DFT results

Compound	Space group	Theory	Remark	Magnetic moment per formula unit [μB]
monoclinic K3CeAc2O6	C2/m, No. 12	r2SCAN+U	-	1.00
rhombohedral Ba2NiTaO6	R-3m, No. 166	r2SCAN+U	the magnetic order is undecided	1.0